First-principles data

Bi4MnSe7 (Cm) / r2SCAN+rVV10 / m_e* along b 0.13 m_0 / electron m* (∥ a) 0.20 m_0 / out-of-plane (⊥ ab) electron effective mass m* 20 m_0
α-MoGe2 / r2SCAN + spin-orbit coupling (remark: The undoped crystal's own electrons and holes change the coefficient by 10 μV/K or more up to 10²¹ per cm³ at 300 K, up to 10²¹ at 600 K and up to 10²¹ at 900 K, and the second set's often at heavier doping and lower temperature too. Those values, of which some even have their sign reversed, hang on the overlap, and on giving electrons and holes the same relaxation time) / intrinsic c-axis conductivity per unit relaxation time (σ_c/τ) at T = 300 K 34 ×10¹⁸ per Ω m s / intrinsic c-axis conductivity per unit relaxation time (σ_c/τ) at T = 600 K 36 ×10¹⁸ per Ω m s / intrinsic c-axis conductivity per unit relaxation time (σ_c/τ) at T = 900 K 39 ×10¹⁸ per Ω m s
InGaZnO4 (P2/m), V_{Ga}–Sn_{In} center, ordered alloy structure / PBE0 / E(−1/−2) - E_VBM 1.69 eV
Ca2PdPt2 (Immm) / DFT-r2SCAN / R(450 nm) 45 % / R(550 nm) 42 % / R(633 nm) 48 % / R(650 nm) 48 %
Fm-3m GdSb(100) on R-3m MgCN2(01-12), fit 2 / r2SCAN+rVV10 with HSE06 band edges (remark: this method failed a lab check: a barrier's change between two metals on one substrate; 4f levels left out) / electron Schottky barrier 1.69 eV / hole Schottky barrier 3.33 eV
CoPtCrO6 (C2/c) / r2SCAN+U / average Bader charge of Co 1.72 e / average Bader charge of Pt 1.79 e / average Bader charge of Cr 2.05 e / average Bader charge of O -0.93 e
La4NS3Cl3 (P6_3mc), C_{N} center, 1 in every 4 substituted / DFT-PBEsol / calculated largest energy gap near the Fermi level 2.087 eV / calculated electronic gap between occupied and empty levels 0.000 eV
SrSc2Ir9 (R-3m) / DFT-r2SCAN / real permittivity ε′ at 633 nm -8.2 / imaginary part of the dielectric function at 633 nm 31
YCrO4 (110) (I4_1/amd), film thickness 10.0 Å / DFT-PBEsol / net magnetization 0.2 μB per atom
Sr4MgTe5 (I4/mmm) / DFT-r2SCAN / formation energy per atom -1.8 eV per atom
BaGdFe2O5 (Pmma) / r2SCAN+U / elastic tensor component C11 234 GPa / elastic tensor component C12 158 GPa / elastic tensor component C13 69.0 GPa / elastic tensor component C22 256 GPa / elastic tensor component C23 71.6 GPa / elastic tensor component C33 198 GPa
PbSe (Cmcm) / HSE06 + spin-orbit coupling / S (undoped, τ ∝ 1/DOS, 600 K) 14 μV/K / S (undoped, τ ∝ 1/DOS, 900 K) -1 μV/K
Zr2VN2 (C2/m) / DFT-r2SCAN / bulk modulus K 215 GPa
Na3Pu2TaN6 (C2/m) / DFT-r2SCAN / mean atomic volume 14 Å^3/atom
Cs3Al2Sb3 (P21/m), interstitial Al / DFT-HSE06 / E(+2/+1) - E_VBM 0.12 eV / E_CBM - E(+2/+1) 1.14 eV / E(+1/0) - E_VBM 1.04 eV / E_CBM - E(+1/0) 0.22 eV
K2PtH4 (P4/mmm) / DFT-HSE06 / calculated min. direct gap 2.30 eV
BaPdWO6 (P312) / DFT-r2SCAN / dominant Raman mode frequency 591 cm-1 / integrated intensity of the strongest Raman line as a percentage of the total 46 / scattering efficiency of the strongest Raman line 1500 ×10⁻⁹ per cm per sr / total Raman scattering efficiency S 3200 ×10⁻⁹ per cm per sr / mean ε_∞ 5.07
Y3GaO6 (Cmc2_1), hole transport / r2SCAN + spin-orbit coupling / maximum power factor divided by relaxation time at 300 K 12 ×10¹⁰ W/(m K² s) / maximum power factor divided by relaxation time at 600 K 18 ×10¹⁰ W/(m K² s) / maximum power factor divided by relaxation time at 900 K 23 ×10¹⁰ W/(m K² s)
WCo2Rh (Cmcm) / r2SCAN + spin-orbit coupling / m_orb(Co) for M ∥ b 0.058 μ_B / m_orb(Rh) for M ∥ b 0.003 μ_B / orbital moment per Co atom (M ∥ c) 0.062 μ_B / orbital moment per Rh atom (M ∥ c) -0.004 μ_B
Zr4ZnC2Sb (P-6m2) / DFT-r2SCAN / perceptual lightness L* 74 / a* 7 / b* coordinate in CIELAB colour space 6 / C* value in CIELAB color space 9
Ti2Ir3In (P4/mmm) / DFT-r2SCAN / density of states at the Fermi level with spin-orbit coupling 0.49 per eV per atom
LiCuF4 (P2_1/c) / DFT-r2SCAN / density-of-states mass of conduction electrons 15 m_0 / effective conduction band density of states (300 K) 1.4e+21 per cm³ / gap to the next-higher conduction band 0.00 eV / hole effective mass m_h* 5.0 m_0 / density-of-states mass m_d* for holes 5.7 m_0 / effective DOS N_v (T = 300 K) 3.4e+20 per cm³
LaMnSi2 (Cmcm), neutral Mn vacancy, Mn-rich / DFT-r2SCAN / formation enthalpy 1.5 eV
YAgBr4 (C2/m) / r2SCAN+rVV10 shifted to the HSE06 gap / photon energy hν at the 1 per micron onset of direct absorption 4.24 eV / calculated energy difference ΔE (absorption onset minus band gap) 1.03 eV / photon energy hν at the 10 per micron onset of direct absorption 4.63 eV / α_dir(589 nm) 0.00 per μm / photovoltaic efficiency limit of a 0.5 μm film from direct optical transitions 0.1 %
BaRuO4Cl (P-1) / DFT-r2SCAN / electron m* at 3° relative to the a axis 3.7 m_0 / electron m* at 21° relative to [01−1] 7.9 m_0 / electron m* at 22° relative to [1−1−1] 28 m_0
AlSb (P6_3/mmc), +2% biaxial strain parallel to (0001), zero out-of-plane strain / DFT (LDA) / softest optical mode frequency at q = 0 (negative if unstable) 98.81 cm-1
BaSi7N10 (010) (Pc), outermost layer N, subsurface Ba, 2 Si and 2 N / DFT-r2SCAN / vertical relaxation of surface nitrogen (negative towards the centre of the slab) -0.01 Å
ordered K1.5Na0.5NpSe3 (C2/m) / r2SCAN+rVV10 / centre of gravity of the occupied Se 4p states with respect to the top of the valence band -1.52 eV
MoNiP8 (P-31c) / r2SCAN + spin-orbit coupling (remark: The undoped crystal's own electrons and holes change the coefficient by 10 μV/K or more up to 10²¹ per cm³ at 300 K, up to 10²¹ at 600 K and up to 10²¹ at 900 K, and the second set's often at heavier doping and lower temperature too. Those values hang on the overlap, and on giving electrons and holes the same relaxation time. r2SCAN can close a real gap. HSE06 gives these bands no gap) / intrinsic thermopower at 300 K 10 μV/K / intrinsic thermopower at 600 K 9 μV/K / intrinsic thermopower at 900 K 15 μV/K
LaYTi2O6 (Pmc2_1) / r2SCAN+U / average electron effective mass 2.70 m_0
Zr2N2Se (P6_3/mmc) / DFT-r2SCAN / dominant Raman mode frequency 563 cm-1 / integrated intensity of the strongest Raman line as a percentage of the total 34 / scattering efficiency of the strongest Raman line 2000 ×10⁻⁹ per cm per sr / total Raman scattering efficiency S 5800 ×10⁻⁹ per cm per sr / mean ε_∞ 9.33
TbAsSe (Pnma) / DFT-r2SCAN / real permittivity ε′ at 633 nm 6.5 / imaginary part of the dielectric function at 633 nm 17